DFT results

formula & space group & case & method & remark & net spin moment [μB per atom] & expt. \\
\hline
H-phase Ti$_{2}$CS & - & - & r2SCAN & - & 0.0 & - \\
CaAlAs & P4/nmm & - & r2SCAN+rVV10 & - & 0.0 & - \\
Ti$_{4}$Se & P2/c & - & r2SCAN & - & 0.0 & - \\
FeScSb2O6 & Pcc2 & - & r2SCAN+U+rVV10 & - & 0.0 & - \\
SrMn$_{2}$Bi$_{2}$ & P$\bar{3}$m1 & fixed CaMn$_{2}$Bi$_{2}$ cell & r2SCAN+SOC & - & 2.0 & - \\
AcCuAs$_{2}$ & I4/mmm & - & r2SCAN+rVV10 & - & 0.0 & - \\
In$_{2}$Sn$_{2}$Te$_{3}$ & R$\bar{3}$m & - & r2SCAN+rVV10 & - & 0.0 & - \\
BeP$_{2}$ & P2$_{1}$/c & - & r2SCAN & - & 0.0 & - \\
Li$_{2}$IrTeSe$_{5}$ & Pmn2$_{1}$ & - & r2SCAN & - & 0.0 & - \\
GdScSi & I4/mmm & - & r2SCAN & - & 2.7 & - \\
NaSm$_{3}$SiTe$_{3}$S$_{4}$ & P6$_{3}$ & - & HSE06 & 4f moments left out & 0.0 & - \\
VMn$_{6}$Ge & P4/mmm & - & r2SCAN & - & 0.5 & - \\
C15H15CuNO5 & P21 & - & r2SCAN+rVV10 & - & 0.0 & - \\
KAmO$_{4}$ & C2/c & - & r2SCAN & - & 0.0 & - \\
CaCo$_{3}$Si$_{4}$O$_{12}$ & P1 & - & r2SCAN+U & - & 0.0 & - \\
Mo$_{2}$Te$_{3}$Se & P6$_{3}$/mmc & - & r2SCAN+rVV10 & - & 0.0 & - \\
CrNbS$_{5}$ & P2$_{1}$/m & - & r2SCAN+rVV10 & - & 0.4 & - \\
CaRuO$_{4}$F & C2/m & - & LDA & - & 0.1 & - \\
Tl₂HgSnTe₄ & #121 & - & r2SCAN+rVV10 & - & 0.0 & - \\
NiAg$_{2}$Mn$_{2}$O$_{6}$ & R3 & under 2 GPa & r2SCAN & - & 0.2 & - \\
ZnMnF$_{6}$ & R$\bar{3}$ & - & r2SCAN & - & 0.4 & saturation moment per atom = 0.359 μB (LiSbF6 type, 4.2 K, magnetization vs 1/H) \\
ScCu$_{2}$O$_{4}$ & I4$_{1}$/a & - & PBEsol & - & 0.1 & - \\
CoRh$_{3}$Ir$_{12}$ & P4/mmm & - & r2SCAN & - & 0.0 & - \\
BaPd$_{8}$O$_{16}$ & Pc & - & r2SCAN & - & 0.1 & - \\